DFT results

| crystal | space group | case | method | result |
|---|---|---|---|---|
| monoclinic UMo5O16 | P2 | - | r²SCAN+U | electron density of states mass 15 m_e; effective density of conduction states at 300 K 1.5e+21 per cm³; distance to the next conduction band of its spin 0.28 eV; hole mass 7.4 m_e; hole density of states mass 8.8 m_e; effective density of valence states at 300 K 6.6e+20 per cm³ |
| orthorhombic In | Cmcm | - | DFT (LDA) | lowest optical phonon at the zone centre (negative if imaginary) 25.69 cm⁻¹ |
| tetragonal V5Ga2Si | I4/mcm | - | DFT-r2SCAN | volume 13.8 Å³/atom |
| GaN | - | Fe(i) | r²SCAN with HSE06 band edges | zero phonon line (hole capture at charge +1) 1.75 eV; relaxation energy (hole capture at charge +1) 0.56 eV; mean phonon energy (hole capture at charge +1) 69 meV; lower bound on the Huang Rhys factor (hole capture at charge +1) 8.1; classical barrier to nonradiative capture (hole capture at charge +1) 0.64 eV; emission peak if radiative (hole capture at charge +1) 1.19 eV |